First-principles data

- CuPd3O4 (Fmmm): r2SCAN+U total spin moment 0.00 μB per formula unit
- cubic perovskite BaNpO3: PBEsol+U (remark: other calculations of this phase find no net moment) magnetic moment 3.0 μB per formula unit
- barium yttrium manganese oxide (BaYMn2O5) (P4/mmm): LDA (VWN) (remark: not the ground state) magnetic moment 7.38 μB/formula unit
- lanthanum manganese silicide (La3MnSi5) (Fdd2): DFT-r2SCAN magnetic moment 3.71 μB/formula unit
- hafnium tantalum tin boride (Hf3TaSn2B4) (P3m1): DFT-PBEsol total spin moment 0.00 μB/formula unit
- MgGeP2 (I-42d): DFT-HSE06 total spin moment 0.00 μB per formula unit
- UHO (F-43m): DFT-r2SCAN magnetic moment 3.0 μB per formula unit
- calcium nickel manganese oxide (Ca2Ni3Mn2O12) (C2/m): r2SCAN+U magnetic moment 0.00 μB/formula unit
- CaCoTeO6 (C2): r2SCAN+U magnetic moment 1.00 μB per formula unit
- NdCoGe2 (Cmcm): PBEsol+SOC (remark: another spin order may be lower) magnetic moment 3.14 μB per formula unit
- calcite-type titanium borate: PW91 total spin moment per formula unit 1.0 μB
- Ba2OSe (Pmmn): r2SCAN+rVV10 total spin moment 0.00 μB/formula unit
- titanium manganese tin oxide (TiMnSn2O8) (Immm): DFT-HSE06 (remark: another spin order may be lower) total spin moment 3.0 μB per formula unit
- gold tin fluoride (AuSnF3) (P3): r2SCAN+rVV10 total spin moment 0.00 μB per formula unit
- HgAu7TcSb7F48 (P-1): r2SCAN+rVV10 (remark: the magnetic order is undecided) net moment per formula unit 3.00 μB
- bismuth cobalt aluminum oxide (Bi2CoAlO6) (Pmm2): RPBE (remark: not the ground state) magnetic moment 4.0 μB per formula unit